Formula  Symmetry  System  Functional  Remark  Result
CaAu₂F₈  I422  300 K  DFT-r2SCAN  -  cutoff frequency for 50% of the phonon heat transport 37 cm⁻¹; cutoff frequency for 90% of the phonon heat transport 117 cm⁻¹
Y₈As₃Se₅  R3̄m  -  DFT-r2SCAN  -  EFG tensor eigenvalue V_zz for As -0.94 ×10²¹ V/m²; EFG asymmetry parameter η at the As site 0.72; magnitude of e²qQ/h at the As site 7.05 MHz; highest-frequency As NQR line 3.82 MHz
rutile SnO₂  P4₂/mnm  Mo substituting for Sn, in the growth environment that most promotes this defect  r2SCAN with HSE06 band edges  further charges may be stable  formation energy (charge +2, Fermi level at VBM) -3.78 eV; formation energy (charge +1, Fermi level at VBM) -2.35 eV
Cs₂CeS₂Br₂  I4/mmm  -  r2SCAN+rVV10  -  occupied S 3p band centre relative to the VBM -1.66 eV; number of 4p electrons per bromine atom in filled states 5.5; occupied Br 4p band centre relative to the VBM -2.61 eV
Nb5Ga  Cmmm  -  DFT-r2SCAN  -  11 component of the elastic stiffness tensor in Voigt notation 226 GPa; 12 component of the elastic stiffness tensor in Voigt notation 143 GPa; 13 component of the elastic stiffness tensor in Voigt notation 139 GPa; 22 component of the elastic stiffness tensor in Voigt notation 237 GPa; 23 component of the elastic stiffness tensor in Voigt notation 138 GPa; 33 component of the elastic stiffness tensor in Voigt notation 237 GPa
SnGe3Se4  Pmn21  119Sn Mössbauer spectrum  r2SCAN+rVV10  -  Sn Mössbauer shift δ (w.r.t. CaSnO₃ or SnO₂) 3.33 mm/s; quadrupole splitting ΔE_Q of Sn 1.27 mm/s; EFG tensor eigenvalue V_zz for Sn -14.8 ×10²¹ V/m²; EFG asymmetry parameter η at the Sn site 0.46
Y₂PdSi₃(100) surface  Fmmm  outermost layer 0.5 Y (out of 2 Y), subsurface PdSi₃  DFT-r2SCAN  -  electron work function 2.46 eV
NaAgPuCl₆  P3̄1c  -  r2SCAN+rVV10  -  hole effective mass m_h* in the (001) plane 7.1 m0; hole effective mass along the c axis 3.6 m0